Calculated properties

compound, symmetry, case, theory, result
Pb2Sn2ZnTe5, P3m1, -, PBEsol, lowest optical phonon at the zone centre (negative if imaginary) 24.16 cm⁻¹
AsCa₂ClI₂Mg, Pm, -, HSE06, lowest optical phonon at the zone centre (negative if imaginary) 16.47 cm⁻¹
Rh-Cu-Al compound RhCuAl₆, Fm3̄m, -, HSE03, lowest optical phonon at the zone centre (negative if imaginary) 74.19 cm⁻¹
ordered BiPSe₂Te₀.₂₅S₀.₇₅, Pm, -, PET-MAD-S 1.6+D3(BJ) (machine-learned potential), lowest optical phonon at the zone centre (negative if imaginary) -138.0 cm⁻¹
As₃BGaIn, Cm, -, PET-MAD-S 1.6 (machine-learned potential), lowest optical phonon at the zone centre (negative if imaginary) 68.82 cm⁻¹; mean lattice thermal conductivity at 300 K 20.12 W/(m K); mean lattice thermal conductivity at 300 K with a single isotope of each element 20.33 W/(m K)
AgAsIn₂S₂, I4̄m2, at 2 GPa, PBEsol+D3, lowest optical phonon at the zone centre (negative if imaginary) 28.17 cm⁻¹
Ba₃Be₂As₄ (barium beryllium arsenide), C2/m, -, PET-MAD-S 1.6 (machine-learned potential), lowest optical phonon at the zone centre (negative if imaginary) 65.29 cm⁻¹
Ba2NiSbO6, Fm-3m, -, HSE06, lowest optical phonon at the zone centre (negative if imaginary) 133.8 cm⁻¹
ordered Hg₀.₅Cd₀.₅Se, Cm, -, PBEsol, lowest optical phonon at the zone centre (negative if imaginary) 21.88 cm⁻¹
Pb₂MgSnTe₄ (lead magnesium tin telluride), R3m, -2% biaxial strain in the (11-20) plane, HSE06, lowest optical phonon at the zone centre (negative if imaginary) 29.29 cm⁻¹
LuIn₃GaN₅ (lutetium indium gallium nitride), R3m, -, PET-OMAD-S (machine-learned potential), lowest optical phonon at the zone centre (negative if imaginary) 43.00 cm⁻¹
FrPdO₂ (francium palladium oxide), Cmcm, -, PBEsol, lowest optical phonon at the zone centre (negative if imaginary) 41.87 cm⁻¹
molybdenum triboride (MoB₃), R3̄m, -, r²SCAN, lowest optical phonon at the zone centre (negative if imaginary) 247.7 cm⁻¹
V-Ni-Zn compound V₄NiZn, P4/mmm, -, PBEsol, lowest optical phonon at the zone centre (negative if imaginary) 82.35 cm⁻¹
NaReCl6, R-3, -, PET-OMat-S (machine-learned potential), lowest optical phonon at the zone centre (negative if imaginary) 34.15 cm⁻¹
Cl₂CuLi₄N, Immm, -, PET-MAD-S 1.6 (machine-learned potential), lowest optical phonon at the zone centre (negative if imaginary) 104.4 cm⁻¹
S₂Se₄TiZr₂, C2/m, +2.25% biaxial strain in the (010) plane, rVV10, lowest optical phonon at the zone centre (negative if imaginary) -110.3 cm⁻¹
Cd₂PbO₄ (cadmium lead oxide), C2/m, -, PBEsol, lowest optical phonon at the zone centre (negative if imaginary) 53.95 cm⁻¹
Co-Al compound CoAl₅, Pmmm, -, r²SCAN, lowest optical phonon at the zone centre (negative if imaginary) 122.5 cm⁻¹
ordered TaSnS₃.₅Se₀.₅, P3m1, -1.5% uniaxial strain along [11-20], rVV10, lowest optical phonon at the zone centre (negative if imaginary) 17.40 cm⁻¹
Au-Rh-In compound AuRhIn₂, P4/mmm, -, HSE06, lowest optical phonon at the zone centre (negative if imaginary) 25.79 cm⁻¹
Li-Ce-Bi compound Li₃CeBi₂, P3̄m1, -1.5% biaxial strain in the (10-10) plane, r²SCAN, lowest optical phonon at the zone centre (negative if imaginary) 65.08 cm⁻¹
Sc2RuIn, P4/mmm, at 6 GPa, r²SCAN, lowest optical phonon at the zone centre (negative if imaginary) 122.7 cm⁻¹
ordered ReS₀.₅Se₁.₅, P3̄m1, -, rVV10, lowest optical phonon at the zone centre (negative if imaginary) -222.7 cm⁻¹
ordered Cs₀.₇₅Rb₁.₂₅Se, Pm, -, r²SCAN, lowest optical phonon at the zone centre (negative if imaginary) 21.26 cm⁻¹
Cu₂TiAs₂ (copper titanium arsenide), P3̄m1, -, HSE12s, lowest optical phonon at the zone centre (negative if imaginary) 107.3 cm⁻¹
B33 NiTi, -, "-1.5% biaxial strain in the (001) plane, other dimensions held", HSE06, lowest optical phonon at the zone centre (negative if imaginary) 168.9 cm⁻¹
Li₂UF₈ (lithium uranium fluoride), I4/mmm, -, PBEsol, lowest optical phonon at the zone centre (negative if imaginary) -122.3 cm⁻¹; mean electronic relative permittivity 2.702; long-wavelength refractive index (mean over directions) 1.644; birefringence (extraordinary less ordinary index) 0.044
HfZrSnS₆ (hafnium zirconium tin sulfide), R3, at 1 GPa, r2SCAN+D3(BJ), lowest optical phonon at the zone centre (negative if imaginary) 50.13 cm⁻¹
GePt₄Te₅, R3̄m, -, PBEsol, lowest optical phonon at the zone centre (negative if imaginary) 44.84 cm⁻¹
ZnAl2SnSb4, I-42m, -, PET-OMAD-S (machine-learned potential), lowest optical phonon at the zone centre (negative if imaginary) 51.08 cm⁻¹
Ni-Au-Pb compound NiAuPb₂, P3̄m1, -1.2% biaxial strain in the (10-10) plane, r²SCAN, lowest optical phonon at the zone centre (negative if imaginary) 76.33 cm⁻¹